MgTe (R3m), electrons
functional: HSE06 + SOC
Seebeck coefficient at 300 K (doping 1e+18 per cm³): -278 μV/K
Seebeck coefficient at 300 K (doping 1e+19 per cm³): -109 μV/K

RbBaAsI₆ (P312)
functional: r²SCAN+rVV10
nearest neighbours (As–I): 2.88 Å
nearest neighbours (Ba–I): 3.42 Å
nearest neighbours (Rb–I): 3.61 Å

Bi₃ReO₈ (I2₁3)
functional: r²SCAN shifted to the HSE06 gap
onset of direct absorption at 10 per μm: 4.13 eV
direct absorption at 589 nm: 0.00 per μm
efficiency of an ideal solar cell 0.5 μm thick by direct absorption: 0.1 %

LiAuSe (Cmcm)
functional: rSCAN
mean electron effective mass: 0.39 m_e

Ra₂Mn₃Bi₂O₂ (I4/mmm)
functional: r2SCAN
nearest neighbours (Mn–O): 2.22 Å
nearest neighbours (Mn–Bi): 2.82 Å
nearest neighbours (Ra–O): 2.85 Å

HfRu₄Zn₂Ge (P4/mmm)
functional: r2SCAN
mean Bader basin volume (Hf): 12.1 Å³
mean Bader basin volume (Ru): 16.8 Å³
mean Bader basin volume (Zn): 11.1 Å³
mean Bader basin volume (Ge): 12.7 Å³

NiCuZnGa (P4mm)
functional: r2SCAN
volume: 12.2 Å³/atom

YAgAuZn (F4̄3m)
functional: r2SCAN
absorption of a small sphere in water (400 to 700 nm): 32 μm²/μm³
absorption of a small sphere in water (700 to 1350 nm): 3.7 μm²/μm³

CdZnO2 (Pna21)
functional: r²SCAN + SOC
remark: The undoped crystal's own electrons and holes change the coefficient by 10 μV/K or more up to 10¹⁹ per cm³ at 600 K and up to 10²⁰ at 900 K, and the second set's often at heavier doping and lower temperature too. Those values, of which some even have their sign reversed, hang on the gap, and on giving electrons and holes the same relaxation time. r2SCAN usually makes a gap too narrow. HSE06 gives these bands a gap of 1.59 eV
undoped Seebeck coefficient (300 K): -678 μV/K
undoped Seebeck coefficient (600 K): -328 μV/K
undoped Seebeck coefficient (900 K): -218 μV/K

bilayer manganite Sr₂LaMn₂O₇
functional: HSE06
theoretical gap of one spin: 4.17 eV

FrAlPo₂ (C2/c)
functional: r²SCAN+rVV10
mean Bader charge (Fr): 0.77 e
mean Bader charge (Al): 1.80 e
mean Bader charge (Po): -1.29 e

LiTi3S6 (P-3m1)
functional: r²SCAN+rVV10
volume: 17.8 Å³/atom

BiNbO₄ (P2/c), using the InNbO₄ cell parameters
functional: HSE06
mean distance to the nearest neighbour: 1.932 Å
mean distance from the Bi site to its 6 nearest neighbours: 2.301 Å

CoV5O12 (P1)
functional: r²SCAN+U
effective density of valence states at 300 K: 5.9e+19 per cm³
distance to the next valence band of its spin: 0.20 eV
distance to the valence top of the other spin: 1.99 eV

ZrTiFe₄ (F4̄3m)
functional: r2SCAN
magnetisation: 0.95 T
spin polarisation at Fermi level: 8 %

AlInN₂(010) [wurtzite (10-10)] grown on CdO(100)
functional: r²SCAN+rVV10
work of separation: 1.44 J/m²
shortest distance across: 2.20 Å
interface dipole: 1.10 eV